compound; space group; case; method; remark; result
anatase TiO2; #141; Ce substitutional on Ti; hybrid DFT (HSE06); -; "E(1+/0) - E_VBM 0.78 eV; E_CBM - E(1+/0) 2.89 eV"
monoclinic HfO2; P21/c; Mg on Hf's site next to N on O's site; hybrid DFT (HSE06); -; "E(2+/1+) - E_VBM 1.99 eV; E_CBM - E(2+/1+) 3.69 eV; E(1+/0) - E_VBM 2.22 eV; E_CBM - E(1+/0) 3.47 eV; E(0/3−) - E_VBM 2.57 eV; E_CBM - E(0/3−) 3.12 eV"
c-In2O3; -; defect pair of a Zn substitutional on In and a Si substitutional on In; DFT (r2SCAN); -; E(1+/0) - E_VBM 0.28 eV
O12 Y4 Zr3; #2; Y interstitial; r2SCAN with HSE06 band edges; further charges may be stable; "E(3+/2+) - E_VBM 4.21 eV; E_CBM - E(3+/2+) 1.62 eV"
Hf3 O12 Sn1 Sr4; #2; interstitial H; hybrid DFT (HSE06); -; "E(1+/1−) - E_VBM 4.25 eV; E_CBM - E(1+/1−) 1.67 eV"
ordered Mg0.2Cd0.8S; #160; vacant S site, Wyck. 3a, frac. coords. 0 0 0.15; DD-RSH-CAM; -; "E(2+/0) - E_VBM 1.76 eV; E_CBM - E(2+/0) 1.29 eV"
sapphire (Al2O3); -; defect pair of a Zr substitutional on Al and a F substitutional on O; DFT (r2SCAN); -; "E(2+/1+) - E_VBM 4.70 eV; E(1+/0) - E_VBM 5.68 eV; E(0/1−) - E_VBM 5.84 eV; E(1−/2−) - E_VBM 6.35 eV"
O9 V2 Zn4; #4; Zn interstitial; r2SCAN with HSE06 band edges; -; "E(2+/1+) - E_VBM 2.80 eV; E_CBM - E(2+/1+) 1.19 eV; E(1+/0) - E_VBM 3.01 eV"
Sr6YAl(BO3)6; R-3; O vacancy, site 18f at 0.01 0.26 0.2; hybrid DFT (HSE06); -; "E(2+/0) - E_VBM 3.87 eV; E_CBM - E(2+/0) 2.95 eV; E(0/1−) - E_VBM 6.03 eV; E_CBM - E(0/1−) 0.79 eV; E(1−/2−) - E_VBM 6.35 eV; E_CBM - E(1−/2−) 0.47 eV"
CsTmZnSe3; Cmcm; Mg on Tm's site; r2SCAN+rVV10 with HSE06 band edges; "further charges may be stable; 4f levels left out"; "E(0/1−) - E_VBM 0.64 eV; E_CBM - E(0/1−) 2.43 eV"
glassy SrTiO3; -; holes trapped by the film itself, arithmetic mean over sites; hybrid DFT (HSE06); "this method failed its lab check; a learned potential made the glass"; "E(2+/1+) - E_VBM 1.62 eV; E_CBM - E(2+/1+) 3.19 eV; E(1+/0) - E_VBM 0.97 eV; E_CBM - E(1+/0) 3.84 eV; E(2+/0) - E_VBM 1.29 eV; E_CBM - E(2+/0) 3.51 eV"
As1 Ca4 O1 P1; #107; C substitutional on As; DD-RSH-CAM; -; "E(1+/0) - E_VBM 0.65 eV; E_CBM - E(1+/0) 1.68 eV; E(0/1−) - E_VBM 1.15 eV; E_CBM - E(0/1−) 1.18 eV"
Al2 Ca1 O6 Si1; #9; Li substitutional on Ca; hybrid DFT (HSE06); further charges may be stable; "E(1+/0) - E_VBM 0.75 eV; E_CBM - E(1+/0) 5.89 eV; E(0/1−) - E_VBM 1.20 eV; E_CBM - E(0/1−) 5.44 eV"
glassy La2O3; -; C substitutional on O, arithmetic mean over sites; DFT (r2SCAN); "the same calculation in HSE06 failed its lab check; a learned potential made the glass"; E(1+/2−) - E_VBM 2.65 eV
beta-Si3N4; -; defect pair of a vacant N site and a Hf substitutional on Si; DFT (r2SCAN); -; "E(3+/1+) - E_VBM -0.36 eV; E(1+/0) - E_VBM 1.54 eV; E(0/1−) - E_VBM 2.41 eV; E(1−/2−) - E_VBM 4.18 eV; E(2−/3−) - E_VBM 4.84 eV"
Ge1 Mg1 P2; #122; Ge antisite on the P site; DD-RSH-CAM; -; "E(1+/0) - E_VBM 0.49 eV; E_CBM - E(1+/0) 1.74 eV; E(0/1−) - E_VBM 1.14 eV; E_CBM - E(0/1−) 1.08 eV"
tetragonal ZrO2; -; Ca substitutional on Zr; r2SCAN with HSE06 band edges; further charges may be stable; "E(0/2−) - E_VBM 1.29 eV; E_CBM - E(0/2−) 4.42 eV"
Na2MgSi5O12 pyroxene; -; vacant Na site, Wyckoff position 2e at (0, 0.05, 0.25); DD-RSH-CAM; further charges may be stable; "E(0/1−) - E_VBM 2.61 eV; E_CBM - E(0/1−) 6.83 eV"
cubic CeO2; -; interstitial Co; hybrid DFT (HSE06); further charges may be stable; "E(4+/3+) - E_VBM 0.36 eV; E_CBM - E(4+/3+) 3.15 eV; E(3+/2+) - E_VBM 0.62 eV; E_CBM - E(3+/2+) 2.89 eV; E(2+/1+) - E_VBM 3.16 eV; E_CBM - E(2+/1+) 0.35 eV"
AuAsO4; C2/c; Cr on As's site; hybrid DFT (HSE06); -; "E(1+/0) - E_VBM 0.99 eV; E_CBM - E(1+/0) 2.73 eV; E(0/1−) - E_VBM 3.53 eV"
Ruddlesden-Popper Sr2HfO4; #139; vacant O site, Wyckoff position 4e at (0, 0, 0.16); r2SCAN with HSE06 band edges; "further charges may be stable; The perfect crystal gains by a distortion that a defect or a carrier set off in another calculation, so it is probably unstable at 0 K, and these numbers are for the undistorted form"; "E(2+/1+) - E_VBM 3.27 eV; E_CBM - E(2+/1+) 2.00 eV; E(1+/0) - E_VBM 4.07 eV; E_CBM - E(1+/0) 1.20 eV"
CdZnS2; Pmc21; Zn vacancy; r2SCAN with HSE06 band edges; further charges may be stable; "E(1−/2−) - E_VBM 1.15 eV; E_CBM - E(1−/2−) 1.47 eV"
ordered InAs0.25P0.75; #38; S substitutional on P, 4d position, fractional coordinates 0, 0.25, 0.62; hybrid DFT (HSE06); -; "E(1+/0) - E_VBM 1.10 eV; E_CBM - E(1+/0) 0.00 eV"
orthorhombic Sc2W3O12; -; W antisite on the Sc site; hybrid DFT (HSE06); -; "E(3+/2+) - E_VBM 1.86 eV; E_CBM - E(3+/2+) 3.89 eV; E(2+/1+) - E_VBM 2.83 eV; E_CBM - E(2+/1+) 2.92 eV; E(1+/0) - E_VBM 3.76 eV; E_CBM - E(1+/0) 1.98 eV"